Computed values

| Formula | Space group | Theory | Remark | Result |
|---|---|---|---|---|
| La1 Li1 O2 | P4/mmm | PBE+D3(BJ) | - | volume of the conventional unit cell (Z = 1) 50.82 Å³; volume per atom 12.71 Å³ |
| Al1 B3 Ga4 Sb8 | Pmm2 | DFT (r2SCAN) | - | cell volume V 395.2 Å³; number of atoms in the cell 16 |
| wurtzite InP | P63mc | GFN1-xTB (tight binding) | - | unit cell volume 106.8 Å³; number of formula units Z 2 |
| Ag1 Cr1 Cu1 Fe1 O4 | Pmc21 | r2SCAN+U | - | cell volume 374.1 Å³; number of atoms in the cell 32 |
| Ge6 Si1 Sn1 | P3m1 | revTPSS | - | unit cell volume 193.5 Å³; number of atoms in the cell 8 |
| hcp Mg | - | DFT (PBEsol) | - | cell volume V (2 atoms) 45.01 Å³ |
| TaMo6 | R-3m | r2SCAN+SOC | - | unit cell volume (hexagonal axes) 334.3 Å³; number of formula units Z 3 |
| Be2 Hf1 | P6/mmm | MS0 | - | unit cell volume (Z = 1) 38.62 Å³ |
| B20 OsSi | - | DFT (PBEsol) | - | unit cell volume (8 atoms) 107.1 Å³ |
| AgIn2AsSe2 | I-4m2 | PET-OMat-S (machine-learned potential) | - | volume of the conventional unit cell (12 atoms) 350.9 Å³ |
| SrCa2Te3 | P-3m1 | DFT (PBEsol) | doubtful: it relaxed to a cell whose proportions differ from the given one's by over 8% | conventional cell volume 196.4 Å³; number of atoms in the cell 6; volume per atom 32.73 Å³ |
| Ag1 Co1 Nb1 Ni3 | R3m | DFT (PBEsol) | - | conventional cell volume (hexagonal axes, 18 atoms) 219.3 Å³; volume per atom 12.19 Å³ |